At the HSE level, RuPt4NiSi4 in Amm2, orthorhombic shows a unit cell volume of 281.6 Å³, a number of atoms in the cell of 20 and a volume per atom of 14.08 Å³.
At the HSE level, YGaN2 in P3_121, trigonal shows a unit cell volume of 164.1 Å³ and a number of atoms in the cell of 12.
At the r²SCAN level, Mg5Au2 in C2/c, monoclinic shows a unit cell volume of 567.0 Å³, a number of formula units Z of 4 and a volume per atom of 20.25 Å³.
At the r²SCAN level, Mg2NbN3 in P2_1/c, monoclinic shows a unit cell volume of 505.0 Å³ and a number of formula units Z of 8.
According to HSE, ZnInGaGeAs4 in I-4 has a unit cell volume (Z = 2) of 385.6 Å³ and a volume per atom of 24.10 Å³.
At the GGA-PBE level, D019 Ti3Ga shows a unit cell volume of 130.7 Å³ and a number of formula units Z of 2.
At the r²SCAN level, θ-Al2O3 in C2/m shows a unit cell volume (20 atoms) of 187.3 Å³.
According to GGA-PBEsol, HgTe in Pmmn, orthorhombic has a unit cell volume (Z = 6) of 450.6 Å³.
According to GGA-PBEsol, Ag4CuPd5 in Amm2, orthorhombic has a unit cell volume of 300.6 Å³, a number of formula units Z of 2 and a volume per atom of 15.03 Å³.
At the r2SCAN+rVV10 level, AgTe in Fm-3m, cubic shows a unit cell volume of 193.8 Å³ and a number of formula units Z of 4.
At the GGA-PBE level, LiAlO2 in P41212 shows a unit cell volume (16 atoms) of 171.0 Å³.
At the MS-B86bl level, TaGe in Cmcm, orthorhombic shows a unit cell volume of 132.1 Å³ and a number of atoms in the cell of 8.
According to r²SCAN, CaGa2S4 in I4/m, tetragonal has a unit cell volume (Z = 2) of 337.2 Å³ and a volume per atom of 24.09 Å³.
According to LAK, CuBeP in F-43m, cubic has a unit cell volume (12 atoms) of 154.9 Å³ and a volume per atom of 12.91 Å³.
According to r²SCAN, Sr3Pd4As4 in Pmmm, orthorhombic has a unit cell volume of 238.3 Å³ and a number of atoms in the cell of 11.
At the PBE+rVV10L level, Mn3RhN in Pm-3m shows a unit cell volume of 52.45 Å³ and a number of formula units Z of 1.
According to r²SCAN, Sc2Te3 in Immm, orthorhombic has a unit cell volume (10 atoms) of 307.0 Å³ and a volume per atom of 30.70 Å³.
According to LDA, Mg4Hg3S6Se in R3m has a unit cell volume (hexagonal axes) of 989.9 Å³ and a number of atoms in the cell of 42.
At the GGA-PBE level, Y2BiO2 in I4/mmm, tetragonal shows a unit cell volume of 205.2 Å³ and a number of formula units Z of 2.
At the r²SCAN level, Mg4BC in P3m1 shows a unit cell volume of 87.96 Å³, a number of atoms in the cell of 6 and a volume per atom of 14.66 Å³.
At the r²SCAN level, VNi3Se4 in Ima2, orthorhombic (remark: doubtful) shows a unit cell volume (Z = 4) of 616.8 Å³.
According to MACE-MPA-0 (machine-learned potential), ScAl3O6 in R3 has a unit cell volume (hexagonal axes) of 283.4 Å³, a number of formula units Z of 3 and a volume per atom of 9.445 Å³.
At the r²SCAN level, LiNbO3-type ZnGeO3 shows a unit cell volume (hexagonal axes) of 284.4 Å³ and a number of atoms in the cell of 30.
According to HSE, PbB2O3F2 in P31m has a unit cell volume (8 atoms) of 86.40 Å³ and a volume per atom of 10.80 Å³.
At the r²SCAN level, Mg2AuAs in Amm2, orthorhombic shows a unit cell volume of 154.4 Å³ and a number of formula units Z of 2.
At the GGA-PBE level, Na2HgI4 in I-4, tetragonal shows a unit cell volume (Z = 2) of 654.6 Å³.
According to r2SCAN+rVV10, La3RhC4 in C2/m, monoclinic has a unit cell volume of 281.9 Å³, a number of atoms in the cell of 16 and a volume per atom of 17.62 Å³.
According to r2SCAN+rVV10, BaHfPb2O6 in F-43m, cubic has a unit cell volume of 588.3 Å³ and a number of formula units Z of 4.
According to r²SCAN, La6N4TeS in C2/m, monoclinic has a unit cell volume of 525.0 Å³ and a number of atoms in the cell of 24.
According to r²SCAN, Sb3Te4 in P6_3/m, hexagonal has a unit cell volume of 493.6 Å³ and a number of formula units Z of 2.
At the r²SCAN level, Na5(HPO4)(PO4) in Cm, monoclinic shows a unit cell volume of 810.2 Å³, a number of atoms in the cell of 64 and a volume per atom of 12.66 Å³.
At the vdW-DF2 level, Cs2KRbTe2 in P-4m2, tetragonal shows a unit cell volume of 338.9 Å³ and a number of formula units Z of 1.